Simulation summary

When pyrophanite (MnTiO3) (R-3) (temperature: 300) is calculated with Boltzmann equation in the hybrid HSE06, the mean relative phonon linewidth at room temperature (BTE, HSE06) is 2.89 % and the coherence (tunnelling) conductivity normalised to total κ_L at room temperature (HSE06 + BTE) is 7.60 %.